First-principles data

Crystal; Symmetry; Theory; Result
YMnGeO5; #2; r²SCAN+U; "rms displacement of Y along the a axis at 298 K 0.070 Å; rms vibrational amplitude of Y in the b direction at 298 K 0.077 Å; u_rms of Y along c at 298 K 0.078 Å; rms displacement of Mn along the a axis at 298 K 0.071 Å; rms vibrational amplitude of Mn in the b direction at 298 K 0.065 Å; u_rms of Mn along c at 298 K 0.060 Å"
Np(PO4)F; P21/c; DFT-r2SCAN; "rms displacement of O along the a axis at 298 K 0.113 Å; rms vibrational amplitude of O in the b direction at 298 K 0.087 Å; u_rms of O along c at 298 K 0.104 Å; rms displacement of F along the a axis at 298 K 0.182 Å; rms vibrational amplitude of F in the b direction at 298 K 0.099 Å; u_rms of F along c at 298 K 0.082 Å"
SrAg2; Imma; DFT-r2SCAN; "rms displacement of Sr along the a axis at 298 K 0.122 Å; rms vibrational amplitude of Sr in the b direction at 298 K 0.109 Å; u_rms of Sr along c at 298 K 0.116 Å; rms displacement of Ag along the a axis at 298 K 0.114 Å; rms vibrational amplitude of Ag in the b direction at 298 K 0.142 Å; u_rms of Ag along c at 298 K 0.117 Å"
Mg2Sn3O8; #12; DFT-r2SCAN; "rms displacement of O along the a axis at 298 K 0.081 Å; rms vibrational amplitude of O in the b direction at 298 K 0.075 Å; u_rms of O along c at 298 K 0.075 Å"